DFT results

Compound  Symmetry  Case  Method  Remark  Energy relative to the Cm order with 71% unlike pairs [meV/atom]
GaCdAgTe3  Cm  57% unlike-species pairs, Cm ordering  GGA-PBEsol  doubtful: it relaxed to a cell whose proportions differ from the given one's by over 8%  2.234